r2SCAN+rVV10 run on InSb2Se (R3m) finished: hull distance = 80 meV per atom, cohesive energy per atom = 2.98 eV per atom, density of states at the Fermi energy = 0.40 per eV per atom, Sommerfeld parameter γ from the bare DOS at E_F = 3.72 mJ/(mol K²), density = 6.35 g/cm³, E_form (SOC) = -0.246 eV per atom
PBEsol+DMFT run on chromium gallium carbide (Cr2GaC) (C2/m) finished: γ = 27.268 mJ/(mol K²); vs measured: Cr2GaC (Cr2AlC type, P63/mmc): Sommerfeld coefficient = 20.248 mJ/(mol K²) (specific heat)
PBEsol+DMFT run on HfTaWMo (Cmm2) finished: γ = 9.780 mJ/(mol K²)
PBEsol+DMFT run on VSi (P213) finished: γ = 2.762 mJ/(mol K²)